Calculated properties

According to GGA-PBEsol, MgZn5Se4Te2 [No. 157] has a conventional cell volume of 297.7 Å³, a number of formula units Z of 1 and a volume per atom of 24.81 Å³.

At the r2SCAN+SOC level, Sc2Ag2Cu2InGa [No. 115] shows a conventional cell volume of 134.9 Å³ and a number of formula units Z of 1.

According to GGA-PBE, HfSnS4 [No. 166] has a conventional cell volume (hexagonal axes) of 402.8 Å³ and a number of atoms in the cell of 18.

According to GGA-PBEsol, UGeSe [No. 139] has a conventional cell volume of 244.6 Å³ and a number of formula units Z of 4.